Computed values

Compound; Symmetry; Case; Method; Lowest optical phonon frequency at Γ (imaginary shown as negative) [cm-1]
Sn2InCu6Rh3; C2/m, No. 12; [010]–[100] shear strain: +4.5%; DFT (r2SCAN); 70.02
In4As2PSb; I-4, No. 82; -1% (001) biaxial strain; PET-MAD-S 1.6 (machine-learned potential); 51.73